DFT results

According to r²SCAN+rVV10, Al2AmTe4 [P4/nbm, #125] has an aluminum 3p occupation number per atom of 1.8, an americium 6d occupation number per atom of 1.5, an americium 5f occupation number per atom of 7.0, a VBM-referenced center of mass of the occupied Am 5f partial DOS of -0.21 eV, a tellurium 5s occupation number per atom of 1.7 and a VBM-referenced center of mass of the occupied Te 5s partial DOS of -11.87 eV.
According to r²SCAN+rVV10, In5BiSe [P3, #143] has a ρ of 7.15 g cm⁻³, an energy relative to competing phases of 57 meV/atom, an atomization energy per atom of 2.78 eV atom⁻¹ and a D(E_F) of 0.34 per eV per atom.
According to r²SCAN with HSE06 band edges, the hydrogen interstitial (H_i) in CaHfTi2O7 [P-1, #2] (Δμ at the growth limit of lowest defect ΔH_f) (remark: further charges may be stable) has a midgap formation energy of 0.33 eV.
According to PBEsol+DMFT, CrRh4CuGa2 [P4/mmm, #123] (external pressure of 7.5 GPa) has a largest long-lived d-shell local moment in the paramagnetic state of 2.883 μB and a maximum equal-time d-shell moment of 3.229 μB.
According to r²SCAN+rVV10, Bi2Sn2Te5 [P-3m1, #164] (at T = 300 K) has an upper cut-off frequency enclosing 50% of the integrated spectral thermal conductivity κ(ω) of 38 1/cm and an upper cut-off frequency enclosing 90% of the integrated spectral thermal conductivity κ(ω) of 63 1/cm.
At the DFT-r2SCAN level, Sc6CSe3S2 [C2/m, #12] shows a mean atoms-in-molecules (AIM) charge on Sc of 1.64 e, a mean atoms-in-molecules (AIM) charge on C of -2.40 e, a mean atoms-in-molecules (AIM) charge on Se of -1.41 e and a mean atoms-in-molecules (AIM) charge on S of -1.60 e.
According to DFT-r2SCAN, AuInS2 [R-3m, #166] has a conduction-band effective mass of 0.21 m_e.
At the DFT-PBEsol level, the (110) surface of AgInBi [F-43m] (9.6 Å film) (remark: doubtful) shows a density of states within about 0.2 eV of the Fermi energy of 0.585 states/eV per atom.